## amorphous As42Se58
r2SCAN+rVV10 results
remark: a learned potential made the glass; this method failed its lab check; its conductivities tend to be low
Allen-Feldman thermal conductivity (100 K): 0.136 W/(m K)
Allen-Feldman thermal conductivity (150 K): 0.146 W/(m K)
Allen-Feldman thermal conductivity (200 K): 0.150 W/(m K)
Allen-Feldman thermal conductivity (250 K): 0.152 W/(m K)
Allen-Feldman thermal conductivity (400 K): 0.155 W/(m K)
Allen-Feldman thermal conductivity (500 K): 0.156 W/(m K)

## Y2TiNiCu2Al3 (Amm2)
DFT-PBEsol results
phonon-limited resistivity at 300 K: 83.6 μΩ cm

## RbBiSe2 (R-3m)
DFT-HSE06 results
calculated band gap: 1.71 eV

## cubic ZnSe(110) on rhombohedral SrCN2(01-12)
r2SCAN+rVV10 with HSE06 band edges results
valence offset (film less substrate): 1.53 eV
conduction offset (film less substrate): -0.540 eV

## melt-quenched amorphous (In2O3)0.258(SiO2)0.302(SnO2)0.289(MgO)0.151
r2SCAN+rVV10 results
remark: a learned potential made the glass
harmonic heat capacity (100 K): 0.181 J/(g K)
harmonic heat capacity (150 K): 0.270 J/(g K)
harmonic heat capacity (200 K): 0.340 J/(g K)
harmonic heat capacity (250 K): 0.394 J/(g K)
harmonic heat capacity (300 K): 0.435 J/(g K)
harmonic heat capacity (400 K): 0.490 J/(g K)

## YBO2Se (Cmc21)
DFT-HSE06 results
formation energy: -2.69 eV/atom

## beta-copper(I) thiocyanate (R3m)
DFT-HSE06 results
calculated band gap: 3.53 eV
experiment: optical gap = 3.6 eV (β, p-type, absorption edge at 345 nm, diffuse reflectance)

## (010) Ga3AlAs2Sb2 surface (Cm), 10.5 Å thick film
DFT-PBEsol results
surface energy: 0.57 J/m2

## Gd2Te5 (Cmcm)
vdW-DF-cx results
formation energy: -1.13 eV/atom

## Laves phase U2Fe3Ge
DFT-r2SCAN results
formation energy: -0.15 eV/atom

## Ba2AlSbTe5 (Pnma)
r2SCAN+rVV10 results
field gradient Vzz (Ba): -1.68 ×10²¹ V/m²
field gradient's asymmetry (Ba): 0.77
quadrupole coupling size (Ba): 9.59 MHz
highest NQR line (Ba): 5.24 MHz
field gradient Vzz (Al): -1.00 ×10²¹ V/m²
field gradient's asymmetry (Al): 0.80

## ScZrFeCo (F-43m)
DFT-r2SCAN results
colour CIELAB (L*): 76
colour CIELAB (a*): 5
colour CIELAB (b*): 1
colour CIELAB (C*): 5

## Sr2YCu3O6 (P4/mmm)
DFT-r2SCAN results
formation energy: -2.13 eV/atom

## BeSe (beryllium selenide) (P-3m1)
rev-vdW-DF2 results
volume: 18.4 Å³/atom

## Ta4NiB (P4/mcc)
DFT-r2SCAN results
reflectance (450 nm): 51 %
reflectance (550 nm): 54 %
reflectance (633 nm): 59 %
reflectance (650 nm): 59 %

## In0.3125Al0.6875As0.375Sb0.625/In0.875Al0.125As on GaSb(001)
HSE06 with spin–orbit coupling results
electron barrier from the first layer into the second: -1.018 eV
hole barrier from the first layer into the second: 0.174 eV
calculated first layer's gap: 1.292 eV
calculated second layer's gap: 0.448 eV